Computed values

compound	theory	theoretical minimum direct band gap [eV]
hexagonal perovskite Ba$_8$CoNb$_6$O$_{24}$	DFT-HSE06	3.63